First-principles data

formula  space group  case  theory  remark  ΔE vs. R-3m order [meV/atom]
intermetallic Ba4AgAu2Bi  R3m, rhombohedral  R3m order with 50% unlike pairs  GAM  doubtful: it includes the strain energy of another functional's geometry  -6.486